At the r²SCAN+rVV10 level, Pb5Bi2Po2S6 (space group P-3m1) shows a Vzz at the Bi nucleus of 0.86 ×10²¹ V/m², an EFG asymmetry parameter η at the Bi site of 0.00, a magnitude of CQ(Bi) of 8.80 MHz, a highest pure quadrupole resonance frequency of bismuth of 1.47 MHz, a Vzz at the Po nucleus of 15.4 ×10²¹ V/m² and an EFG asymmetry parameter η at the Po site of 0.00.